Calculated properties

Within PET-OMAD-S (machine-learned potential), RbBaInP2 [P-4m2] is found to have a cell volume V of 194.5 Å³ and a number of formula units Z of 1.
Within r2SCAN+U, trigonal FeZrSbO6 [P312, trigonal] is found to have a unit cell volume (Z = 1) of 104.1 Å³.
hexagonal LaTeF [P-6m2, hexagonal] was studied in PET-OMAD-S (machine-learned potential), where its unit-cell volume (Z = 1) equals 70.65 Å³.
Within DFT-PBEsol, tetragonal Ca2Zn3La [P4/mmm, tetragonal] is found to have a unit cell volume (6 atoms) of 144.3 Å³.
Within r2SCAN+rVV10, hexagonal K3As7 [P63, hexagonal] is found to have a unit-cell volume (20 atoms) of 663.2 Å³.
In2PbF4 [I4/mmm] was studied in r2SCAN+rVV10, where its unit cell volume equals 257.9 Å³, its number of atoms in the cell equals 14 and its volume per atom equals 18.42 Å³.
Within DFT-PBE, CaMgNH [I-4m2] is found to have a unit cell volume of 216.9 Å³, a number of atoms in the cell of 16 and a volume per atom of 13.55 Å³.
rhombohedral MgCdHg3S5 [R3m, rhombohedral] was studied in DFT-PBEsol, where its volume of the conventional unit cell (hexagonal axes) equals 739.4 Å³, its number of formula units Z equals 3 and its volume per atom equals 24.65 Å³.
Within DFT (r2SCAN), monoclinic CuBSeS [Cc, monoclinic] is found to have a conventional cell volume (Z = 4) of 246.7 Å³.
Within r2SCAN+D4, orthorhombic La2Au [Pnma, orthorhombic] is found to have a unit cell volume (12 atoms) of 362.6 Å³.
Within DFT (LDA), zinc blende boron phosphide [F-43m, cubic] is found to have a unit cell volume (8 atoms) of 90.69 Å³ and a volume per atom of 11.34 Å³.
Within r2SCAN+SOC, Au4Cd2Sn3BiSb2 [I-42m] is found to have a volume of the conventional unit cell (Z = 2) of 602.1 Å³.